Ti2CN in P4/mmm, tetragonal / r²SCAN / mean linear thermal expansivity at 1000 K: 9.1 ppm/°C / mean linear thermal expansivity at 1300 K: 9.2 ppm/°C
La3YO6 in Ia-3 / r²SCAN / mean linear thermal expansivity at 1000 K: 8.7 ppm/°C / mean linear thermal expansivity at 1300 K: 8.8 ppm/°C
B35 CoSn / r²SCAN / mean linear thermal expansivity at 100 K: 7.3 ppm/°C / mean linear thermal expansivity at 200 K: 10.4 ppm/°C / mean linear thermal expansivity at 300 K: 11.2 ppm/°C / mean linear thermal expansivity at 400 K: 11.5 ppm/°C / mean linear thermal expansivity at 500 K: 11.6 ppm/°C / mean linear thermal expansivity at 700 K: 11.8 ppm/°C
H-type La2Si2O7 in P-1 / r²SCAN / mean linear thermal expansivity at 1000 K: 12.2 ppm/°C
stannite Cu2CdSiTe4 in I-42m / r2SCAN+rVV10 / mean linear thermal expansivity at 200 K: 7.9 ppm/°C / mean linear thermal expansivity at 300 K: 8.6 ppm/°C / mean linear thermal expansivity at 400 K: 8.9 ppm/°C / mean linear thermal expansivity at 500 K: 9.1 ppm/°C / mean linear thermal expansivity at 700 K: 9.2 ppm/°C / mean linear thermal expansivity at 1000 K: 9.2 ppm/°C
Mg2C3 in Pnnm / r²SCAN / mean linear thermal expansivity at 1000 K: 10.6 ppm/°C / mean linear thermal expansivity at 1300 K: 10.8 ppm/°C
Ag3O in P-31m, trigonal / r²SCAN / mean linear thermal expansivity at 100 K: 11.3 ppm/°C / mean linear thermal expansivity at 200 K: 15.0 ppm/°C / mean linear thermal expansivity at 300 K: 16.1 ppm/°C / mean linear thermal expansivity at 400 K: 16.5 ppm/°C / mean linear thermal expansivity at 500 K: 16.7 ppm/°C / mean linear thermal expansivity at 700 K: 16.9 ppm/°C
Ba(BF4)2 in C2/m, monoclinic / r²SCAN / mean linear thermal expansivity at 100 K: 19.9 ppm/°C / mean linear thermal expansivity at 200 K: 24.0 ppm/°C / mean linear thermal expansivity at 300 K: 25.0 ppm/°C / mean linear thermal expansivity at 400 K: 26.0 ppm/°C